Simulation summary

Ni2P5O15 in P2/c, no. 13
functional: r2SCAN+U
vibrational entropy S_vib at T = 50 K: 24 J/(mol K)
vibrational entropy S_vib at T = 100 K: 88 J/(mol K)
vibrational entropy S_vib at T = 200 K: 229 J/(mol K)
vibrational entropy S_vib at T = 298 K: 352 J/(mol K)
vibrational entropy S_vib at T = 600 K: 642 J/(mol K)
vibrational entropy S_vib at T = 1000 K: 895 J/(mol K)

IrAsSe in Pca21
functional: r²SCAN
vibrational entropy S_vib at T = 50 K: 4.8 J/(mol K)
vibrational entropy S_vib at T = 100 K: 22.2 J/(mol K)
vibrational entropy S_vib at T = 200 K: 58.5 J/(mol K)
vibrational entropy S_vib at T = 298 K: 84.9 J/(mol K)
vibrational entropy S_vib at T = 600 K: 135.0 J/(mol K)
vibrational entropy S_vib at T = 1000 K: 172.5 J/(mol K)

ordered ZnTe0.25Se0.75 in R3m, no. 160
functional: r2SCAN+rVV10
vibrational entropy S_vib at T = 50 K: 10.4 J/(mol K)
vibrational entropy S_vib at T = 100 K: 28.0 J/(mol K)
vibrational entropy S_vib at T = 200 K: 56.0 J/(mol K)
vibrational entropy S_vib at T = 298 K: 74.4 J/(mol K)
vibrational entropy S_vib at T = 600 K: 108.4 J/(mol K)
vibrational entropy S_vib at T = 1000 K: 133.6 J/(mol K)

MgV2O4 in I41/a, no. 88
functional: r2SCAN+U
vibrational entropy S_vib at T = 50 K: 2.8 J/(mol K)
vibrational entropy S_vib at T = 100 K: 15.4 J/(mol K)
vibrational entropy S_vib at T = 200 K: 59.5 J/(mol K)
vibrational entropy S_vib at T = 298 K: 104.3 J/(mol K)
vibrational entropy S_vib at T = 600 K: 206.5 J/(mol K)
vibrational entropy S_vib at T = 1000 K: 291.2 J/(mol K)

La3FeO6 in Cmc21, no. 36
functional: r2SCAN+U
vibrational entropy S_vib at T = 50 K: 18 J/(mol K)
vibrational entropy S_vib at T = 100 K: 65 J/(mol K)
vibrational entropy S_vib at T = 200 K: 161 J/(mol K)
vibrational entropy S_vib at T = 298 K: 238 J/(mol K)
vibrational entropy S_vib at T = 600 K: 395 J/(mol K)
vibrational entropy S_vib at T = 1000 K: 519 J/(mol K)

CuNb2O6 in C2
functional: r²SCAN
vibrational entropy S_vib at T = 50 K: 9.0 J/(mol K)
vibrational entropy S_vib at T = 100 K: 36.9 J/(mol K)
vibrational entropy S_vib at T = 200 K: 107.1 J/(mol K)
vibrational entropy S_vib at T = 298 K: 169.2 J/(mol K)
vibrational entropy S_vib at T = 600 K: 303.3 J/(mol K)
vibrational entropy S_vib at T = 1000 K: 413.1 J/(mol K)

diopside-type CaMgGe2O6
functional: r²SCAN
vibrational entropy S_vib at T = 50 K: 7 J/(mol K)
vibrational entropy S_vib at T = 100 K: 36 J/(mol K)
vibrational entropy S_vib at T = 200 K: 110 J/(mol K)
vibrational entropy S_vib at T = 298 K: 175 J/(mol K)
vibrational entropy S_vib at T = 600 K: 320 J/(mol K)
vibrational entropy S_vib at T = 1000 K: 440 J/(mol K)

BiGeTe3 in P-31m
functional: r2SCAN+rVV10
vibrational entropy S_vib at T = 50 K: 50.0 J/(mol K)
vibrational entropy S_vib at T = 100 K: 109.5 J/(mol K)
vibrational entropy S_vib at T = 200 K: 185.5 J/(mol K)
vibrational entropy S_vib at T = 298 K: 233.5 J/(mol K)
vibrational entropy S_vib at T = 600 K: 319.0 J/(mol K)
vibrational entropy S_vib at T = 1000 K: 382.5 J/(mol K)

Zn4Ta2O9 in P-3c1
functional: r²SCAN
vibrational entropy S_vib at T = 50 K: 24 J/(mol K)
vibrational entropy S_vib at T = 100 K: 88 J/(mol K)
vibrational entropy S_vib at T = 200 K: 218 J/(mol K)
vibrational entropy S_vib at T = 298 K: 324 J/(mol K)
vibrational entropy S_vib at T = 600 K: 552 J/(mol K)
vibrational entropy S_vib at T = 1000 K: 735 J/(mol K)

RbBaPO4 in Pnma
functional: r²SCAN
vibrational entropy S_vib at T = 50 K: 20.3 J/(mol K)
vibrational entropy S_vib at T = 100 K: 60.9 J/(mol K)
vibrational entropy S_vib at T = 200 K: 125.3 J/(mol K)
vibrational entropy S_vib at T = 298 K: 172.9 J/(mol K)
vibrational entropy S_vib at T = 600 K: 273.7 J/(mol K)
vibrational entropy S_vib at T = 1000 K: 357.0 J/(mol K)

YRhO3 in Pnma, no. 62
functional: r²SCAN
vibrational entropy S_vib at T = 50 K: 5.0 J/(mol K)
vibrational entropy S_vib at T = 100 K: 21.5 J/(mol K)
vibrational entropy S_vib at T = 200 K: 61.0 J/(mol K)
vibrational entropy S_vib at T = 298 K: 95.5 J/(mol K)
vibrational entropy S_vib at T = 600 K: 170.5 J/(mol K)
vibrational entropy S_vib at T = 1000 K: 231.5 J/(mol K)

ZnC2O4·4H2O in P3121, no. 152
functional: r2SCAN+rVV10
vibrational entropy S_vib at T = 50 K: 32 J/(mol K)
vibrational entropy S_vib at T = 100 K: 89 J/(mol K)
vibrational entropy S_vib at T = 200 K: 194 J/(mol K)
vibrational entropy S_vib at T = 298 K: 279 J/(mol K)
vibrational entropy S_vib at T = 600 K: 481 J/(mol K)
vibrational entropy S_vib at T = 1000 K: 663 J/(mol K)

Cu2WO4 in P-1
functional: r²SCAN
vibrational entropy S_vib at T = 50 K: 21.0 J/(mol K)
vibrational entropy S_vib at T = 100 K: 58.8 J/(mol K)
vibrational entropy S_vib at T = 200 K: 122.5 J/(mol K)
vibrational entropy S_vib at T = 298 K: 172.2 J/(mol K)
vibrational entropy S_vib at T = 600 K: 277.2 J/(mol K)
vibrational entropy S_vib at T = 1000 K: 361.9 J/(mol K)

RbPrTe4 in P4/nbm, no. 125
functional: r2SCAN+rVV10
vibrational entropy S_vib at T = 50 K: 59.4 J/(mol K)
vibrational entropy S_vib at T = 100 K: 135.6 J/(mol K)
vibrational entropy S_vib at T = 200 K: 231.0 J/(mol K)
vibrational entropy S_vib at T = 298 K: 288.6 J/(mol K)
vibrational entropy S_vib at T = 600 K: 392.4 J/(mol K)
vibrational entropy S_vib at T = 1000 K: 468.6 J/(mol K)

Ga8As7N in F-43m, no. 216
functional: r²SCAN
vibrational entropy S_vib at T = 50 K: 51 J/(mol K)
vibrational entropy S_vib at T = 100 K: 162 J/(mol K)
vibrational entropy S_vib at T = 200 K: 357 J/(mol K)
vibrational entropy S_vib at T = 298 K: 496 J/(mol K)
vibrational entropy S_vib at T = 600 K: 763 J/(mol K)
vibrational entropy S_vib at T = 1000 K: 963 J/(mol K)

CaMg4S5 in C2/m, no. 12
functional: r²SCAN
vibrational entropy S_vib at T = 50 K: 10 J/(mol K)
vibrational entropy S_vib at T = 100 K: 60 J/(mol K)
vibrational entropy S_vib at T = 200 K: 174 J/(mol K)
vibrational entropy S_vib at T = 298 K: 260 J/(mol K)
vibrational entropy S_vib at T = 600 K: 425 J/(mol K)
vibrational entropy S_vib at T = 1000 K: 550 J/(mol K)